Computed values

Q: What does DFT-PBEsol give for zinc-blende BeTe (under biaxial strain of -0.8% in the (001) plane)?
A: The calculated density is 5.197 g/cm3, the average nearest-neighbor distance is 2.420 Å, the shortest Te nearest-neighbour distance is 2.420 Å, the d_max from Te to its first coordination shell is 2.420 Å and the strain component in the direction normal to (001) is 0.638 %.
Measurements on unstrained BeTe (zincblende, F-43m) find a density of 5.09 g/cm³ (calculated (X-ray) density).

Q: What does r2SCAN+rVV10 give for Ir6Sn5B2 (P-62m, #189)?
A: The calculated density is 13.82 g/cm3, the decomposition energy ΔEd (compound minus competing phases) is -5 meV per atom, the atomisation energy per atom is 6.12 eV/atom and the total density of states (TDOS) at EF is 0.19 per eV per atom.

Q: What does DFT (r2SCAN) give for BeB2S4 (Pc, #7)?
A: The calculated density is 2.64 g/cm3, the decomposition energy ΔEd (compound minus competing phases) is 37 meV per atom and the atomisation energy per atom is 4.66 eV/atom.

Q: What does DFT (r2SCAN) give for Cu2MnSe4 (I-42d, #122)?
A: The calculated density is 5.19 g/cm3, the decomposition energy ΔEd (compound minus competing phases) is 98 meV per atom, the atomisation energy per atom is 3.33 eV/atom and the total density of states (TDOS) at EF is 0.14 per eV per atom.

Q: What does r2SCAN+U give for BaCoO2 (P3121, #152)?
A: The calculated density is 5.63 g/cm3 and the decomposition energy ΔEd (compound minus competing phases) is -20 meV per atom.

Q: What does DFT (r2SCAN) give for LuRhC2 (Amm2)?
A: The calculated density is 9.88 g/cm3, the decomposition energy ΔEd (compound minus competing phases) is 128 meV per atom, the atomisation energy per atom is 6.63 eV/atom and the total density of states (TDOS) at EF is 0.19 per eV per atom.

Q: What does r2SCAN+rVV10 give for GeAs (P63/mmc, #194)?
A: The calculated density is 5.17 g/cm3, the atomisation energy per atom is 3.60 eV/atom and the total density of states (TDOS) at EF is 0.05 per eV per atom.
As measured, GeAs (tetragonal high-pressure phase (distorted NaCl), quenched, I4mm) has a density of 6.1 g/cm³ (X-ray density).

Q: What does DFT (r2SCAN) give for K2ZnO2 (I4/mmm, #139)?
A: The calculated density is 2.92 g/cm3 and the atomisation energy per atom is 3.21 eV/atom.
In the lab, K2ZnO2 (Ibam) shows a density of 3.36 g/cm³ (single crystal, directly measured, not X-ray).

Task: estimate the r2SCAN+rVV10 result for Y3CBr3 (R-3, #148).
Answer: calculated density 4.80 g/cm3, decomposition energy ΔEd (compound minus competing phases) 36 meV per atom, atomisation energy per atom 5.12 eV/atom and total density of states (TDOS) at EF 0.34 per eV per atom

Q: What does r2SCAN+rVV10 give for As2O3 (Fdd2, #43)?
A: The calculated density is 3.93 g/cm3, the decomposition energy ΔEd (compound minus competing phases) is 21 meV per atom and the atomisation energy per atom is 4.21 eV/atom.
In the lab, As2O3 (cubic, Fd-3m) shows a density of 3.86 g/cm³. In the lab, As2O3 (phase not stated) shows a cohesive energy of 4.16 eV per atom (heats of formation).

Q: What does r2SCAN+rVV10 give for CuTeSBr (P21/c, #14)?
A: The calculated density is 4.90 g/cm3, the decomposition energy ΔEd (compound minus competing phases) is 17 meV per atom and the atomisation energy per atom is 3.06 eV/atom.

Task: estimate the DFT (r2SCAN) result for LuAgMgTe3 (R3m, #160).
Answer: calculated density 5.99 g/cm3, decomposition energy ΔEd (compound minus competing phases) 31 meV per atom and atomisation energy per atom 3.62 eV/atom

Q: What does r2SCAN+rVV10 give for Cs2AgAuS2 (C2/m, #12)?
A: The calculated density is 5.49 g/cm3, the decomposition energy ΔEd (compound minus competing phases) is -3 meV per atom and the atomisation energy per atom is 3.30 eV/atom.

Q: What does DFT (r2SCAN) give for NiAl2 (P-62m, #189)?
A: The calculated density is 4.76 g/cm3, the atomisation energy per atom is 4.39 eV/atom and the total density of states (TDOS) at EF is 0.36 per eV per atom.

Task: estimate the r2SCAN+rVV10 result for TaNiGa (Cmcm, #63) (spin-restricted).
Answer: calculated density 12.58 g/cm3, atomisation energy per atom 5.83 eV/atom and total density of states (TDOS) at EF 0.74 per eV per atom

Task: estimate the DFT (r2SCAN) result for NbCo2Si2 (I4/mmm, #139).
Answer: calculated density 7.05 g/cm3, decomposition energy ΔEd (compound minus competing phases) 121 meV per atom, atomisation energy per atom 5.53 eV/atom and total density of states (TDOS) at EF 0.43 per eV per atom

Task: estimate the DFT (r2SCAN) result for MgCuP (P63/mmc, #194).
Answer: calculated density 4.25 g/cm3, atomisation energy per atom 3.46 eV/atom and total density of states (TDOS) at EF 0.07 per eV per atom

Task: estimate the DFT (r2SCAN) result for Al2SiS (Pna21, #33).
Answer: calculated density 2.19 g/cm3 and atomisation energy per atom 4.14 eV/atom

Q: What does DFT (r2SCAN) give for Ba3ReN4I (I4/mcm)?
A: The calculated density is 6.24 g/cm3, the decomposition energy ΔEd (compound minus competing phases) is 217 meV per atom and the atomisation energy per atom is 4.66 eV/atom.

Task: estimate the DFT (r2SCAN) result for UWO6 (R-3).
Answer: calculated density 7.24 g/cm3 and atomisation energy per atom 6.53 eV/atom

Task: estimate the r2SCAN+rVV10 result for Na3Ra2BaP3 (P63/mcm, #193).
Answer: calculated density 4.71 g/cm3, decomposition energy ΔEd (compound minus competing phases) 43 meV per atom and atomisation energy per atom 3.05 eV/atom

Task: estimate the DFT (LDA) result for Mg2PtAg (Fm-3m, #225).
Answer: calculated density 9.25 g/cm3 and total density of states (TDOS) at EF 0.31 per eV per atom

Q: What does r2SCAN+U give for BaFe2(PO4)2 (R-3, #148)?
A: The calculated density is 4.51 g/cm3.

Task: estimate the DFT (r2SCAN) result for Gd2Co3Be (R-3m, #166).
Answer: calculated density 8.84 g/cm3, atomisation energy per atom 4.38 eV/atom and total density of states (TDOS) at EF 0.74 per eV per atom

Q: What does DFT (r2SCAN) give for ReGeAs (C2/m, #12)?
A: The calculated density is 11.42 g/cm3, the atomisation energy per atom is 4.80 eV/atom and the total density of states (TDOS) at EF is 0.16 per eV per atom.

Q: What does DFT-PBE give for Mg7Bi (P-6m2, #187)?
A: The calculated density is 3.29 g/cm3, the decomposition energy ΔEd (compound minus competing phases) is 31 meV per atom, the atomisation energy per atom is 1.67 eV/atom and the total density of states (TDOS) at EF is 0.43 per eV per atom.

Task: estimate the r2SCAN+rVV10 result for Sc2Ru2Rh4C (I4/mmm, #139).
Answer: calculated density 9.59 g/cm3, decomposition energy ΔEd (compound minus competing phases) 54 meV per atom, atomisation energy per atom 6.38 eV/atom and total density of states (TDOS) at EF 0.61 per eV per atom

Task: estimate the DFT (r2SCAN) result for LuMg3N3 (R-3, #148).
Answer: calculated density 5.34 g/cm3 and atomisation energy per atom 4.47 eV/atom

Q: What does DFT (r2SCAN) give for HfTa4C5 (I4/m, #87)?
A: The calculated density is 14.10 g/cm3, the decomposition energy ΔEd (compound minus competing phases) is 3 meV per atom, the atomisation energy per atom is 8.41 eV/atom and the total density of states (TDOS) at EF is 0.28 per eV per atom.

Task: estimate the r2SCAN+U result for Cr2VMoO8 (Cm, #8).
Answer: calculated density 5.07 g/cm3 and decomposition energy ΔEd (compound minus competing phases) 38 meV per atom

Task: estimate the DFT-PBE result for EuBrCl (Pnma, #62).
Answer: calculated density 5.39 g/cm3, decomposition energy ΔEd (compound minus competing phases) 2 meV per atom and atomisation energy per atom 3.82 eV/atom

Task: estimate the r2SCAN+rVV10 result for In2Po2Te (Imm2, #44).
Answer: calculated density 6.84 g/cm3, decomposition energy ΔEd (compound minus competing phases) 8 meV per atom and atomisation energy per atom 2.84 eV/atom